Computed values

crystal; symmetry; functional; result
Sr3Au2Zn4; #12; r2SCAN meta-GGA; "elastic modulus c11 61.6 GPa; elastic modulus c12 43.1 GPa; elastic modulus c13 30.3 GPa; elastic modulus c22 80.3 GPa; elastic modulus c23 43.1 GPa; elastic modulus c33 66.3 GPa"
Sn3GeS4; Pm; r²SCAN+rVV10; elastic modulus c46 1.8 GPa
LiEuBi; #62; r²SCAN+rVV10; "elastic modulus c11 63.2 GPa; elastic modulus c12 19.2 GPa; elastic modulus c13 16.6 GPa; elastic modulus c22 78.9 GPa; elastic modulus c23 23.6 GPa; elastic modulus c33 58.1 GPa"
CoIr; #59; r2SCAN meta-GGA; "elastic modulus c11 516 GPa; elastic modulus c12 153 GPa; elastic modulus c13 186 GPa; elastic modulus c22 517 GPa; elastic modulus c23 177 GPa; elastic modulus c33 443 GPa"
NiRh2Pt5; #69; r2SCAN meta-GGA; "elastic modulus c44 119 GPa; elastic modulus c55 61.5 GPa; elastic modulus c66 123 GPa"
SrAl4O7 (strontium dialuminate); #31; r2SCAN meta-GGA; "elastic modulus c11 115 GPa; elastic modulus c12 19.3 GPa; elastic modulus c13 11.7 GPa; elastic modulus c22 96.9 GPa; elastic modulus c23 8.3 GPa; elastic modulus c33 104 GPa"
Y4GeTe2S; #10; r²SCAN+rVV10; "elastic modulus c44 62.4 GPa; elastic modulus c55 61.8 GPa; elastic modulus c66 48.8 GPa; elastic modulus c15 -21.9 GPa; elastic modulus c25 21.6 GPa; elastic modulus c35 0.3 GPa"
RuIn3; P42/mnm; r2SCAN meta-GGA; "elastic modulus c11 165 GPa; elastic modulus c12 63.9 GPa; elastic modulus c13 69.1 GPa; elastic modulus c33 122 GPa; elastic modulus c44 65.8 GPa; elastic modulus c66 63.1 GPa"
Pt6SnTe2; #107; r2SCAN meta-GGA; "elastic modulus c11 179 GPa; elastic modulus c12 132 GPa; elastic modulus c13 123 GPa; elastic modulus c33 194 GPa; elastic modulus c44 33.6 GPa; elastic modulus c66 39.7 GPa"
Cu2NiPS4; #82; r2SCAN meta-GGA; "elastic modulus c11 120 GPa; elastic modulus c12 69.5 GPa; elastic modulus c13 71.8 GPa; elastic modulus c33 124 GPa; elastic modulus c44 38.9 GPa; elastic modulus c66 36.5 GPa"
Hf4InC2As; #187; r2SCAN meta-GGA; "elastic modulus c11 282 GPa; elastic modulus c12 78.1 GPa; elastic modulus c13 94.0 GPa; elastic modulus c33 279 GPa; elastic modulus c44 105 GPa"
SrMg2In6; #71; r2SCAN meta-GGA; "elastic modulus c11 54.5 GPa; elastic modulus c12 26.5 GPa; elastic modulus c13 29.3 GPa; elastic modulus c22 76.1 GPa; elastic modulus c23 20.6 GPa; elastic modulus c33 95.6 GPa"
doubly ordered perovskite NaYNiWO6; -; r²SCAN+U and HSE06; "elastic modulus c44 74.2 GPa; elastic modulus c55 70.2 GPa; elastic modulus c66 78.2 GPa; elastic modulus c15 4.7 GPa; elastic modulus c25 -2.4 GPa; elastic modulus c35 11.6 GPa"
SrZnV(PO4)2; #2; r²SCAN+U; "elastic modulus c45 3.1 GPa; elastic modulus c46 0.8 GPa; elastic modulus c56 7.2 GPa"
La4ZnSn3; #25; r2SCAN meta-GGA; "elastic modulus c11 93.5 GPa; elastic modulus c12 44.8 GPa; elastic modulus c13 26.7 GPa; elastic modulus c22 83.5 GPa; elastic modulus c23 35.5 GPa; elastic modulus c33 107 GPa"
BiCrO3 (bismuth chromite); #62; r²SCAN+U; "elastic modulus c44 80.7 GPa; elastic modulus c55 98.6 GPa; elastic modulus c66 101 GPa"